DFT results

- orthorhombic GaSi2 in Pmna: DFT-r2SCAN volumetric mass density 3.46 g cm⁻³, decomposition energy ΔE_d (compound minus competing phases) 38 meV atom⁻¹, E_coh 4.02 eV atom⁻¹, total density of states (TDOS) at E_F 0.14 per eV per atom
- monoclinic Al2BGaN4 in P2_1: DFT-r2SCAN volumetric mass density 3.94 g cm⁻³, decomposition energy ΔE_d (compound minus competing phases) 86 meV atom⁻¹, E_coh 5.66 eV atom⁻¹
- orthorhombic La2OS4Sn in Pbam: r2SCAN+rVV10 volumetric mass density 5.49 g cm⁻³, E_coh 5.45 eV atom⁻¹
- rhombohedral Pd3Si4 in R-3m: DFT-PBEsol volumetric mass density 6.590 g cm⁻³, mean distance to the closest neighbouring atom 2.465 Å, cell parameter a 3.791 Å, c-axis lattice parameter 26.22 Å, mean distance between the palladium site and the 8 closest atoms 2.524 Å
- trigonal C6FeMg5O18 in P-3: DFT-r2SCAN volumetric mass density 3.18 g cm⁻³, decomposition energy ΔE_d (compound minus competing phases) 4 meV atom⁻¹, E_coh 5.75 eV atom⁻¹
- monoclinic BiCu5Y2 in P2_1/m: DFT-r2SCAN volumetric mass density 7.85 g cm⁻³, decomposition energy ΔE_d (compound minus competing phases) 74 meV atom⁻¹, E_coh 4.10 eV atom⁻¹, total density of states (TDOS) at E_F 0.37 per eV per atom
- rhombohedral zirconium ditelluride (ZrTe2) in R-3m: r2SCAN+D3(BJ) volumetric mass density 6.003 g cm⁻³, mean distance to the closest neighbouring atom 2.903 Å, cell parameter a 3.984 Å, c-axis lattice parameter 20.91 Å, mean distance between the tellurium site and the 3 closest atoms 2.903 Å; vs lab value: ZrTe2 (P-3m1): density 6.38 g/cm³
- rhombohedral cesium tin fluoride (CsSnF3) in R3c: DFT-r2SCAN volumetric mass density 4.492 g cm⁻³, mean distance to the closest neighbouring atom 2.271 Å, cell parameter a 7.109 Å, c-axis lattice parameter 15.64 Å, mean distance between the tin site and the 6 closest atoms 2.509 Å
- IrV2O7 in P-1: r2SCAN+rVV10 volumetric mass density 6.65 g cm⁻³, decomposition energy ΔE_d (compound minus competing phases) 102 meV atom⁻¹, E_coh 5.69 eV atom⁻¹, total density of states (TDOS) at E_F 0.27 per eV per atom
- orthorhombic calcium manganite (CaMnO3) in Pnma: DFT-r2SCAN volumetric mass density 4.64 g cm⁻³, decomposition energy ΔE_d (compound minus competing phases) 5 meV atom⁻¹, E_coh 5.39 eV atom⁻¹
- tetragonal Au2CsIn2 in I4/mmm: DFT-r2SCAN volumetric mass density 8.86 g cm⁻³, decomposition energy ΔE_d (compound minus competing phases) 87 meV atom⁻¹, E_coh 2.74 eV atom⁻¹, total density of states (TDOS) at E_F 0.53 per eV per atom
- Ba2IrO5 in Pnma: DFT-r2SCAN volumetric mass density 7.53 g cm⁻³, decomposition energy ΔE_d (compound minus competing phases) -19 meV atom⁻¹, E_coh 5.24 eV atom⁻¹
- trigonal Al3Ga5N7Sb in P3m1: DFT-r2SCAN volumetric mass density 5.154 g cm⁻³, mean distance to the closest neighbouring atom 1.965 Å, cell parameter a 3.151 Å, c-axis lattice parameter 24.34 Å, mean distance between the antimony site and the 4 closest atoms 3.038 Å
- amorphous 28.4Bi2O3-13.5Nb2O5-58.2TeO2 (mol%): r2SCAN+rVV10 (remark: a learned potential made the glass) gravimetric density 6.508 g cm⁻³, modulus of elasticity in tension 44.749 GPa, mean cationic coordination number ⟨CN⟩ 5.034, mean bond length ⟨d⟩ 2.141 Å, formation energy E_f -1.609 eV atom⁻¹
- CaMg3Be4Si8P16 in P1: LAK volumetric mass density 2.33 g cm⁻³, decomposition energy ΔE_d (compound minus competing phases) 99 meV atom⁻¹
- tetragonal Be4MgSe4Te in I-4: r2SCAN+rVV10 volumetric mass density 4.25 g cm⁻³, decomposition energy ΔE_d (compound minus competing phases) 48 meV atom⁻¹, E_coh 3.98 eV atom⁻¹
- icosahedral boron arsenide (B6As): DFT-r2SCAN volumetric mass density 3.60 g cm⁻³, decomposition energy ΔE_d (compound minus competing phases) -180 meV atom⁻¹, E_coh 5.93 eV atom⁻¹; vs lab value: density 3.583 g/cm³ (boron carbide type, rhombohedral, 300 K, X-ray)
- tetragonal GeSiTc6 in P4/mmm: DFT-PBEsol volumetric mass density 10.49 g cm⁻³, decomposition energy ΔE_d (compound minus competing phases) 68 meV atom⁻¹, total density of states (TDOS) at E_F 0.73 per eV per atom
- monoclinic CrNdS3 in P2_1/c: DFT-r2SCAN volumetric mass density 4.69 g cm⁻³
- amorphous Ti55Zr18B16Ir11: DFT-r2SCAN (remark: a learned potential made the glass) gravimetric density 6.767 g cm⁻³, average coordination number Z 11.997, mean bond length ⟨d⟩ 2.829 Å, formation energy E_f -0.306 eV atom⁻¹
- orthorhombic AlGa3NP3 in Pmm2: DFT-r2SCAN volumetric mass density 4.069 g cm⁻³, mean distance to the closest neighbouring atom 2.212 Å, cell parameter a 3.673 Å, b 3.721 Å, c-axis lattice parameter 10.24 Å, mean distance between the phosphorus site and the 4 closest atoms 2.321 Å
- orthorhombic Ba2O3Zn in Immm, no spin: r2SCAN+rVV10 volumetric mass density 6.19 g cm⁻³, E_coh 4.82 eV atom⁻¹
- amorphous 42.6La2O3-52.9SiO2-4.4Y2O3 (mol%): a learned potential specific mass 5.047 g cm⁻³, atomic density 66.283 atoms/nm³, mean cationic coordination number 6.056
- amorphous Ni80Ta9P6Al5: DFT-r2SCAN (remark: a learned potential made the glass) gravimetric density 9.689 g cm⁻³, formation energy E_f -0.172 eV atom⁻¹